compound & symmetry & theory & result \\
\hline
monoclinic BaMg$_2$Si$_2$O$_7$ & C2/c, no. 15 & r2SCAN & conduction-band density-of-states effective mass 0.43 mₑ; effective conduction band density of states (300 K) 7.2e+18 cm^-3; energy separation to the next conduction band 0.79 eV; m$_h$ 12 mₑ; DOS effective mass m*$_{DOS}$ (holes) 11 mₑ; valence band effective density of states N$_v$ at 300 K 9.4e+20 cm^-3 \\
triclinic C$_8$H$_{16}$F$_4$O$_2$Te & P$\bar{1}$, no. 2 & r²SCAN+rVV10 & conduction-band density-of-states effective mass 7.9 mₑ; effective conduction band density of states (300 K) 5.6e+20 cm^-3; energy separation to the next conduction band 0.00 eV; m$_h$ 3.6 mₑ; DOS effective mass m*$_{DOS}$ (holes) 3.6 mₑ; valence band effective density of states N$_v$ at 300 K 1.7e+20 cm^-3 \\
MgAl2TeO6 & C2/c & r2SCAN & conduction-band density-of-states effective mass 1.5 mₑ; effective conduction band density of states (300 K) 4.6e+19 cm^-3; energy separation to the next conduction band 0.75 eV; m$_h$ 2.9 mₑ; DOS effective mass m*$_{DOS}$ (holes) 6.3 mₑ; valence band effective density of states N$_v$ at 300 K 4e+20 cm^-3 \\
TlInMo2O8 & Pnma & r2SCAN & conduction-band density-of-states effective mass 7.7 mₑ; effective conduction band density of states (300 K) 5.3e+20 cm^-3; energy separation to the next conduction band 0.00 eV; m$_h$ 2.3 mₑ; DOS effective mass m*$_{DOS}$ (holes) 2.8 mₑ; valence band effective density of states N$_v$ at 300 K 1.2e+20 cm^-3 \\
RbMgRuBr6 & P312 & r²SCAN+rVV10 & conduction-band density-of-states effective mass 2.8 mₑ; effective conduction band density of states (300 K) 1.2e+20 cm^-3; E(next same-spin CB) − E(lowest CB) 1.33 eV; energy separation to the opposite-spin conduction band minimum 1.20 eV; m$_h$ 7.9 mₑ; DOS effective mass m*$_{DOS}$ (holes) 6.7 mₑ \\
monoclinic PbMoCl$_6$ & C2/c, no. 15 & r²SCAN+U+rVV10 & conduction-band density-of-states effective mass 8.8 mₑ; effective conduction band density of states (300 K) 6.5e+20 cm^-3; E(next same-spin CB) − E(lowest CB) 1.11 eV; m$_h$ 4.5 mₑ; DOS effective mass m*$_{DOS}$ (holes) 5.4 mₑ; valence band effective density of states N$_v$ at 300 K 3.1e+20 cm^-3 \\
tetragonal Cu$_2$BrCl & I$\bar{4}$2d, no. 122 & r2SCAN & conduction-band density-of-states effective mass 0.24 mₑ; effective conduction band density of states (300 K) 2.9e+18 cm^-3; energy separation to the next conduction band 2.45 eV; m$_h$ 1.6 mₑ; DOS effective mass m*$_{DOS}$ (holes) 3.6 mₑ; valence band effective density of states N$_v$ at 300 K 1.7e+20 cm^-3 \\
monoclinic NiZr$_2$S$_4$ & Cm, no. 8 & r2SCAN & conduction-band density-of-states effective mass 2.4 mₑ; effective conduction band density of states (300 K) 9.1e+19 cm^-3; energy separation to the next conduction band 0.36 eV; m$_h$ 0.50 mₑ; DOS effective mass m*$_{DOS}$ (holes) 0.52 mₑ; valence band effective density of states N$_v$ at 300 K 9.5e+18 cm^-3 \\
orthorhombic Ag$_2$Ta$_2$O$_3$F$_6$ & P2$_1$2$_1$2$_1$, no. 19 & r2SCAN & conduction-band density-of-states effective mass 7.7 mₑ; effective conduction band density of states (300 K) 5.4e+20 cm^-3; energy separation to the next conduction band 0.00 eV; DOS effective mass m*$_{DOS}$ (holes) 34 mₑ; valence band effective density of states N$_v$ at 300 K 4.9e+21 cm^-3; E(VB) − E(VB−1) 0.00 eV \\
orthorhombic Li$_5$VCl$_8$ & Cmmm, no. 65 & r²SCAN+U & conduction-band density-of-states effective mass 12 mₑ; effective conduction band density of states (300 K) 1e+21 cm^-3; E(next same-spin CB) − E(lowest CB) 1.15 eV; m$_h$ 33 mₑ; DOS effective mass m*$_{DOS}$ (holes) 18 mₑ; valence band effective density of states N$_v$ at 300 K 1.9e+21 cm^-3 \\
orthorhombic CsRb$_2$Cl$_3$ & Immm, no. 71 & r²SCAN+rVV10 & conduction-band density-of-states effective mass 0.43 mₑ; effective conduction band density of states (300 K) 7e+18 cm^-3; energy separation to the next conduction band 1.30 eV; m$_h$ 2.2 mₑ; DOS effective mass m*$_{DOS}$ (holes) 10 mₑ; valence band effective density of states N$_v$ at 300 K 8.5e+20 cm^-3 \\
orthorhombic MnIn$_2$O$_5$ & Pnma, no. 62 & r²SCAN+U & conduction-band density-of-states effective mass 0.91 mₑ; effective conduction band density of states (300 K) 2.2e+19 cm^-3; E(next same-spin CB) − E(lowest CB) 0.00 eV; m$_h$ 0.93 mₑ; DOS effective mass m*$_{DOS}$ (holes) 3.7 mₑ; valence band effective density of states N$_v$ at 300 K 1.8e+20 cm^-3 \\
orthorhombic lithium peroxide & Immm, no. 71 & r2SCAN & conduction-band density-of-states effective mass 2.2 mₑ; effective conduction band density of states (300 K) 8.1e+19 cm^-3; energy separation to the next conduction band 4.75 eV; m$_h$ 2.1 mₑ; DOS effective mass m*$_{DOS}$ (holes) 2.5 mₑ; valence band effective density of states N$_v$ at 300 K 1e+20 cm^-3 \\
triclinic Tl$_2$HgReCl$_8$ & P$\bar{1}$, no. 2 & r²SCAN+rVV10 & conduction-band density-of-states effective mass 7.5 mₑ; effective conduction band density of states (300 K) 5.1e+20 cm^-3; E(next same-spin CB) − E(lowest CB) 0.01 eV; m$_h$ 3.7 mₑ; DOS effective mass m*$_{DOS}$ (holes) 6.1 mₑ; valence band effective density of states N$_v$ at 300 K 3.8e+20 cm^-3 \\
tetragonal BaAgZr$_2$F$_{11}$ & I4$_1$/a, no. 88 & r2SCAN & conduction-band density-of-states effective mass 23 mₑ; effective conduction band density of states (300 K) 2.7e+21 cm^-3; energy separation to the next conduction band 0.00 eV; DOS effective mass m*$_{DOS}$ (holes) 30 mₑ; valence band effective density of states N$_v$ at 300 K 4e+21 cm^-3; E(VB) − E(VB−1) 0.00 eV \\
trigonal HgVSbCl$_6$ & P312, no. 149 & r²SCAN+U+rVV10 & conduction-band density-of-states effective mass 6.5 mₑ; effective conduction band density of states (300 K) 4.2e+20 cm^-3; E(next same-spin CB) − E(lowest CB) 1.61 eV; energy separation to the opposite-spin conduction band minimum 1.46 eV; m$_h$ 3.4 mₑ; DOS effective mass m*$_{DOS}$ (holes) 3.9 mₑ \\
monoclinic NaYMgWO$_6$ & P2$_1$, no. 4 & r2SCAN & conduction-band density-of-states effective mass 3.5 mₑ; effective conduction band density of states (300 K) 1.6e+20 cm^-3; energy separation to the next conduction band 0.04 eV; m$_h$ 8.7 mₑ; DOS effective mass m*$_{DOS}$ (holes) 12 mₑ; valence band effective density of states N$_v$ at 300 K 1.1e+21 cm^-3 \\
KFeSiO4 & P63 & r²SCAN+U & conduction-band density-of-states effective mass 17 mₑ; effective conduction band density of states (300 K) 1.8e+21 cm^-3; E(next same-spin CB) − E(lowest CB) 0.00 eV; m$_h$ 9.2 mₑ; DOS effective mass m*$_{DOS}$ (holes) 15 mₑ; valence band effective density of states N$_v$ at 300 K 1.4e+21 cm^-3 \\
C4H9B5La2O15 & Cc & r²SCAN+rVV10 & conduction-band density-of-states effective mass 15 mₑ; effective conduction band density of states (300 K) 1.5e+21 cm^-3; energy separation to the next conduction band 0.00 eV; m$_h$ 15 mₑ; DOS effective mass m*$_{DOS}$ (holes) 8.5 mₑ; valence band effective density of states N$_v$ at 300 K 6.2e+20 cm^-3 \\
orthorhombic ZnBeSi$_2$O$_6$ & Ibam, no. 72 & r2SCAN & conduction-band density-of-states effective mass 0.52 mₑ; effective conduction band density of states (300 K) 9.5e+18 cm^-3; energy separation to the next conduction band 2.33 eV; m$_h$ 2.2 mₑ; DOS effective mass m*$_{DOS}$ (holes) 3.4 mₑ; valence band effective density of states N$_v$ at 300 K 1.6e+20 cm^-3 \\
rhombohedral Y$_6$SeO$_{12}$ & R$\bar{3}$, no. 148 & r2SCAN & conduction-band density-of-states effective mass 1.1 mₑ; effective conduction band density of states (300 K) 2.8e+19 cm^-3; energy separation to the next conduction band 2.67 eV; m$_h$ 4.4 mₑ; DOS effective mass m*$_{DOS}$ (holes) 12 mₑ; valence band effective density of states N$_v$ at 300 K 9.8e+20 cm^-3 \\
orthorhombic copper(II) tantalate & Imm2, no. 44 & r2SCAN & conduction-band density-of-states effective mass 13 mₑ; effective conduction band density of states (300 K) 1.1e+21 cm^-3; E(next same-spin CB) − E(lowest CB) 0.00 eV; m$_h$ 5.6 mₑ; DOS effective mass m*$_{DOS}$ (holes) 13 mₑ; valence band effective density of states N$_v$ at 300 K 1.1e+21 cm^-3 \\
orthorhombic Sr$_2$Cr$_2$F$_{10}$·H$_2$O & Cmce, no. 64 & r²SCAN+U & conduction-band density-of-states effective mass 8.6 mₑ; effective conduction band density of states (300 K) 6.3e+20 cm^-3; E(next same-spin CB) − E(lowest CB) 0.00 eV; DOS effective mass m*$_{DOS}$ (holes) 32 mₑ; valence band effective density of states N$_v$ at 300 K 4.5e+21 cm^-3; valence-band separation E$_{v1}$ − E$_{v2}$ within the VBM spin channel 0.00 eV \\
tetragonal K$_3$OBr & P4/mbm, no. 127 & r²SCAN+rVV10 & conduction-band density-of-states effective mass 0.39 mₑ; effective conduction band density of states (300 K) 6.1e+18 cm^-3; energy separation to the next conduction band 1.52 eV; m$_h$ 1.9 mₑ; DOS effective mass m*$_{DOS}$ (holes) 5.5 mₑ; valence band effective density of states N$_v$ at 300 K 3.3e+20 cm^-3 \\